When the BaMg2Sb2 (101) surface in I4/mmm (top layer a half-occupied layer of Ba, then Mg, from the bulk band edges) is calculated with r²SCAN+rVV10, the surface electron affinity is 2.1 eV.

We ran DFT (r2SCAN) on YHfNi2 in P4/mmm and found that its average interband contribution to Im(ε) in the 800–2500 nm range is 24.

When Nb4CTe5 in C2/m is calculated with DFT (r2SCAN), the wavelength at the reflectance minimum is 480 nm and the reflectivity at the dip is 41 %.

We ran DFT (r2SCAN) on Nb21S8 in I4/m and found that its N_4d(EF) of Nb in states/(eV·Nb atom) is 0.70 and its N_3p(EF) of S in states/(eV·S atom) is 0.077.

When Cs3B6H12S4Br in P63mc is calculated with r²SCAN shifted to the HSE06 gap, the n⊥c (λ = 589 nm) is 1.80 and the refractive index n in the crystallographic c direction at λ = 589 nm is 1.81.

When SnVO(PO4) in P-1 is calculated with r²SCAN+U, the linear pressure coefficient of Eg is -55.7 meV/GPa, the calculated dE_g/d ln V is 4.34 eV, the calculated aV (lowest direct gap) is 4.13 eV, the d ln μ/d ln V of the magnetic moment μ is 0.06 and the bulk modulus −V(∂P/∂V) is 78.0 GPa.

When marcasite-type FeSe2 in Pnnm is calculated with DFT (r2SCAN), the unit-cell edge length a is 4.782 Å, the b-axis lattice constant is 5.759 Å, the unit cell dimension c is 3.583 Å, the volumetric mass density is 7.197 g/cm^3 and the mean NN distance is 2.361 Å. In the lab, FeSe2 (Pnnm) shows a = 4.8 Å (oP6, on the paper's own axes) and a density of 7.134 g/cm³ (ferroselite, 298 K, X-ray cell volume).

When substitutional C complexed with substitutional N in diamond-cubic Ge is calculated with hybrid DFT (HSE06), the binding energy ((C_Ge-N_Ge)^0 from C_Ge^0 + N_Ge^0, energy cost of separating the pair) is 0.42 eV, the binding energy ((C_Ge-N_Ge)^-1 from C_Ge^0 + N_Ge^-1, energy cost of separating the pair) is 0.44 eV, the binding energy ((C_Ge-N_Ge)^-2 from C_Ge^0 + N_Ge^-1 + e⁻, energy cost of separating the pair) is 0.64 eV and the binding energy ((C_Ge-N_Ge)^-3 from C_Ge^0 + N_Ge^-1 + 2 e⁻, energy cost of separating the pair) is 0.82 eV.

We ran MACE-MPA-0 (machine-learned potential) on In4BAs2PSb2 in Cm (-2.4% biaxial strain in the (001) plane, other dimensions held) and found that its frequency of the lowest Γ-point optical mode (negative values denote imaginary frequencies) is 42.90 cm^-1.

When Ag2ZnSnS4 in I-4 (at 300 K) is calculated with DFT (r2SCAN), the phononic part of the thermal conductivity for heat flow along the crystallographic a axis is 0.84 W/m-K, the b-direction phonon thermal conductivity kph is 0.84 W/m-K and the LTC along the c-axis is 0.77 W/m-K.

When Sn on Cu's site in Cu2HgSnS4 in I-42m is calculated with r²SCAN with HSE06 band edges (remark: further charges may be stable), the number of unpaired electrons per defect of charge +3 is 0.00, the number of unpaired electrons per defect of charge +2 is 1 and the number of unpaired electrons per defect of charge +1 is 0.00.

We ran DFT (r2SCAN) on KNbS2 in P63/mmc (at 600 K) and found that its phononic part of the thermal conductivity for heat flow along the crystallographic a axis is 7.0 W/m-K, its b-direction phonon thermal conductivity kph is 7.0 W/m-K and its LTC along the c-axis is 2.8 W/m-K.

We ran PET-MAD-S 1.6 (machine-learned potential) on NbV2W9 in Immm and found that its enthalpy of formation is -0.1 eV/atom.

We ran DFT (r2SCAN) on KBaPb4 in F-43m and found that its N_5d(EF) of Ba in states/(eV·Ba atom) is 0.59, its N_6s(EF) of Pb in states/(eV·Pb atom) is 0.079 and its N_6p(EF) of Pb in states/(eV·Pb atom) is 0.60.

When ZrSn2S4Se2 in P3m1 (at 3 GPa) is calculated with B1WC, the calculated band gap is 1.3 eV.

We ran r²SCAN+U+rVV10 on CrV16O41 in Pmm2 and found that its energy above the convex hull is 62 meV per atom and its volumetric mass density is 3.56 g/cm^3.